Computed values

SrCaTe2 (strontium calcium telluride) (R-3m, #166) by PBEsol => relative total energy (P4/mmm phase taken as zero) -15.09 meV/atom